CaPd3H2 (space group P4/mmm) by r2SCAN -> crystallographic density D_x 8.22 g/cm3, E_hull (compound itself excluded from the hull) 40 meV atom⁻¹, density of states at the Fermi energy 0.14 per eV per atom
Li2CaGeO4 (space group Pc) by r2SCAN -> crystallographic density D_x 3.23 g/cm3, cohesion energy 4.96 eV atom⁻¹
GeBr5Cl (space group P1) by r2SCAN+rVV10 -> heat of formation -0.48 eV atom⁻¹
ZrPCl (space group P3m1), sheet, 3 layers by PBE+D3(BJ) -> cleaving energy 0.41 J/m^2
Li8GeO6 (space group C2) by a calculation of effective masses (r2SCAN on HSE06's structure, without spin-orbit coupling) -> direction-averaged hole mass 4.66 m0, conduction-band density of states effective mass 0.68 m0, smallest principal value of the conduction-band effective mass tensor 0.63 m0, electron effective mass in the heaviest direction 0.78 m0, splitting between the lowest and next conduction bands at the conduction band minimum 1.48 eV, m*_DOS,h 10.05 m0
Hf2P2S (space group P-3m1) by PBE (remark: without LO-TO splitting) -> highest Γ-point phonon frequency 335 cm-1
Zr4N5 (space group I4/m) by r2SCAN -> total magnetic moment per atom 0.00 μB per atom
Ni3SnTe2 (space group P63/mmc) by r2SCAN -> crystallographic density D_x 8.55 g/cm3, E_hull (compound itself excluded from the hull) 41 meV atom⁻¹, cohesion energy 3.82 eV atom⁻¹, density of states at the Fermi energy 0.44 per eV per atom
CoNiV4O12 (space group C2) by PBE+U -> lattice parameter along the a axis 10.13 angstrom, lattice parameter b 9.067 angstrom, lattice parameter c 5.874 angstrom, lattice parameter β (conventional cell) 111.1 °
NaSbTe2 (space group P63/mmc) by r2SCAN -> static dielectric constant κ 50.2
RhAsTe (space group Pbca) by r2SCAN+rVV10 -> crystallographic density D_x 8.42 g/cm3, E_hull (compound itself excluded from the hull) -47 meV atom⁻¹, cohesion energy 4.37 eV atom⁻¹ [measured: RhAsTe (pyrite type, Pa-3): density 8.66 g/cm³ (298 K, X-ray density)]
Ba2CdP2 (space group Cmc21) by HSE06 -> calculated min. direct gap 1.40 eV
Rh6Al7 (space group R-3m) by PBE -> V/N 14.3 Å3/atom
AlWMoNi (space group F-43m) by LDA -> minimum optical phonon frequency ω_min at the Γ point (imaginary modes negative) 159.6 cm-1
Ga2TeSe2 (space group I41md) by PBE -> crystallographic density D_x 4.63 g/cm3, E_hull (compound itself excluded from the hull) -17 meV atom⁻¹, cohesion energy 3.10 eV atom⁻¹
YPtAl (space group P-62m), using the YPtIn cell parameters by LDA -> calculated bandgap energy 0.00 eV
ZrW3Al2C2 (space group P3m1) by PET-OMat-S (machine-learned potential) -> minimum optical phonon frequency ω_min at the Γ point (imaginary modes negative) 58.36 cm-1
Rb3TaO8 (space group I-42m) by LDA -> calculated direct gap E_g,dir 3.553 eV
RuGa (space group R-3m) by LDA -> average DOS within approximately ±0.4 eV of the Fermi level 0.779 states/eV per atom
LiPt2Be (space group Fm-3m) by r2SCAN -> heat of formation -0.72 eV atom⁻¹
Zn2P2Se6 (space group P-1) by vdW-DF3-opt2 -> heat of formation -0.26 eV atom⁻¹
rock-salt SrS (space group Fm-3m) by PET-OMAD-S (machine-learned potential) (remark: without LO-TO splitting) -> highest Γ-point phonon frequency 183 cm-1 [measured: zone-centre TO phonon 194 cm⁻¹ (NaCl type)]
TiTa2NbN4 (space group I-4m2), using the TiTa2NbC4 cell parameters by r2SCAN+SOC -> average DOS within approximately ±0.2 eV of the Fermi level 0.478 states/eV per atom
Ba5Te3F4 (space group P4/mmm) by r2SCAN+rVV10 -> total magnetic moment per atom 0.00 μB per atom